Calculated properties

Formula  Space group  Functional  Longitudinal speed of sound in a polycrystal [km/s]  Transverse speed of sound in a polycrystal [km/s]  Elastic Debye temperature [K]
HfV$_2$Al$_3$In  Fmm2, no. 42  HSE06 hybrid DFT  5.944  3.438  447.8